{"formula": "CsW(PO4)2", "sg": "C2/m", "xc": "r²SCAN", "ρ [g/cm^3]": 4.32, "energy above the convex hull of competing phases [meV per atom]": 17, "atomisation energy per atom [eV per atom]": 5.53}
{"formula": "olivine-type LiInSiO4", "case": "conduction electrons", "xc": "r2SCAN + SOC", "(PF/τ)_max (300 K) [×10¹⁰ W/(m K² s)]": 2.7, "(PF/τ)_max (600 K) [×10¹⁰ W/(m K² s)]": 7.5, "(PF/τ)_max (900 K) [×10¹⁰ W/(m K² s)]": 14}